DFT results

GGA-PBEsol run on MgAg2SnSe3Te (Cm, monoclinic) finished: cell volume per atom = 28.1 Å³ per atom
HSE run on trisilver phosphate (Pmn2_1, orthorhombic) finished: computed Eg = 1.82 eV
r²SCAN run on In2Al3N3P2 (R3m), on the lattice of Ga2Al3N3P2 finished: lowest optical phonon frequency at Γ (imaginary shown as negative) = 15.93 cm^-1
r²SCAN run on Hf(AsO4)F (C2/m) finished: K0 = 129 GPa
r²SCAN run on scandium zirconium nitride (ScZr5N4) (C2/m, monoclinic), (401)-oriented surface finished: surface energy γ = 1.99 J/m2
r2SCAN+rVV10 run on K2NaCdCl5 (Cmc21) finished: dNN(Na–Cl) = 2.56 Å, dNN(Cd–Cl) = 2.58 Å, dNN(K–Cl) = 3.00 Å
r²SCAN run on HfNb2MoC4 (P2/m) finished: average nearest-neighbor distance at the 6-coordinate Mo site = 2.239 Å
r²SCAN run on intermetallic ZrPt6Zn (P4/mmm, tetragonal) finished: rigidity modulus = 88.0 GPa, Young's modulus of elasticity = 235 GPa, Poisson's ratio (μ) = 0.33, density ρ = 17.8 g cm⁻³, bulk modulus = 236 GPa, universal anisotropy index A^U = 0.31
r2SCAN+rVV10 run on intermetallic SrCdBi2 (P4/nmm, tetragonal) finished: magnetization M = 0.00 μB/atom
r²SCAN run on Sr2SmNbO6 (P21/c) finished: average partial charge on strontium by Bader partitioning = 1.62 e, average partial charge on samarium by Bader partitioning = 2.16 e, average partial charge on niobium by Bader partitioning = 2.87 e, average partial charge on oxygen by Bader partitioning = -1.38 e
r²SCAN run on intermetallic GdAu2 (I4/mmm, tetragonal) (remark: metallic, and in good metals electrons carry most of the heat) finished: B/G = 3.03, vl = 3.21 km/s, transverse sound velocity = 1.53 km/s, Debye-averaged speed of sound = 1.73 km/s, Debye temp. = 185 K, minimum lattice thermal conductivity κ_min = 0.45 W/(m·K)
r2SCAN+rVV10 run on GeSiTe3 (P-31m, trigonal) finished: worst-axis ρ0λ = 36.6 ×10⁻¹⁶ Ω m²